First-principles data

Compound, Space group, Method, Result
HfNiBi, "Pmma, #51", rVV10, cell volume V (Z = 2) 136.2 Å³
Ca2InBi5, I4/mmm, DFT-HSE06, cell volume V (Z = 2) 479.0 Å³
NbMoN, P4/nmm, r2SCAN+rVV10, cell volume V 74.03 Å³; number of formula units Z 2
half-Heusler CaAuBi, -, PBE+D3, cell volume V (Z = 4) 325.6 Å³
BeZn3S2Se2, "R3m, #160", PET-OMAD-S (machine-learned potential), "cell volume V (hexagonal axes, Z = 3) 465.7 Å³; volume per atom 19.40 Å³"
HfZr2Ti6CN2, Cm, DFT (LDA), cell volume V 346.9 Å³; number of formula units Z 2; volume per atom 14.46 Å³
Ba2SrZr3O9, "Pmm2, #25", DFT-PBE, cell volume V (Z = 1) 224.9 Å³
PtCuAl4, "R-3m, #166", DFT-HSE06, "cell volume V (hexagonal axes, Z = 3) 299.0 Å³"
hexagonal Laves phase LaOs2, -, B3LYP, cell volume V 238.6 Å³; number of formula units Z 4
Nb6FeSn2, "P-62m, #189", DFT-r2SCAN, cell volume V (Z = 1) 163.7 Å³; volume per atom 18.19 Å³
AgAl, Pm, DFT-PBEsol, cell volume V (8 atoms) 129.6 Å³; volume per atom 16.21 Å³
Sr5MgSe6, C2/m, DFT-PBEsol, cell volume V (Z = 2) 676.6 Å³
C9H4ClErN2O8, P-1, r2SCAN+rVV10, cell volume V (Z = 2) 554.0 Å³
Li2CrTi2OF14, "I4_1/a, #88", r2SCAN+rVV10, cell volume V (Z = 8) 1992 Å³
RuMo, "R-3m, #166", DFT (LDA), cell volume V (hexagonal axes) 85.07 Å³; number of atoms in the cell 6
MgPNS2, "R-3, #148", r2SCAN+rVV10, cell volume V (hexagonal axes) 2071 Å³; number of atoms in the cell 90
BiIn3S6, P21/m, r2SCAN+rVV10, cell volume V 462.0 Å³; number of atoms in the cell 20
PbCrO(BO3), Pnma, r2SCAN+U, cell volume V (Z = 4) 341.9 Å³
Sc2Ti3Mn3P4, "Pmm2, #25", DFT-PBEsol, cell volume V 167.8 Å³; number of formula units Z 1
Cd4La3CePd8, "R-3m, #166", PET-OMat-S (machine-learned potential), cell volume V (hexagonal axes) 1065 Å³; number of atoms in the cell 48
Pt7Ag, "Fm-3m, #225", DFT-PBEsol, cell volume V 484.4 Å³; number of atoms in the cell 32
rock-salt LiCl, Fm-3m, DFT-PBE, cell volume V 136.5 Å³; number of atoms in the cell 8; volume per atom 17.06 Å³
KZnP, "P6_3/mmc, #194", DFT-r2SCAN, cell volume V 145.2 Å³; number of formula units Z 2
Dy5Eu3CoGa3, "P6_3mc, #186", PBE+U, cell volume V 644.9 Å³; number of formula units Z 2
rock-salt magnesium sulphide, -, DFT-r2SCAN, cell volume V 140.0 Å³; number of atoms in the cell 8
marcasite-type iron diselenide, -, DFT-PBEsol, cell volume V 95.92 Å³; number of atoms in the cell 6
antiperovskite La3AlC, -, r2SCAN+rVV10, cell volume V (Z = 1) 140.7 Å³
potassium plumbite (K2PbO2), "P-1, #2", DFT-r2SCAN, cell volume V 450.0 Å³; number of atoms in the cell 20
SrMnNiAs2, "I-4m2, #119", DFT-r2SCAN, cell volume V 198.0 Å³; number of atoms in the cell 10
SnSi7C8, R3m, GFN1-xTB (tight binding), cell volume V (hexagonal axes) 552.4 Å³; number of formula units Z 3
CuSn2, C2/m, DFT-PBEsol, cell volume V (12 atoms) 243.5 Å³
GaAlNSb, "Pmm2, #25", DFT-r2SCAN, cell volume V (Z = 1) 74.06 Å³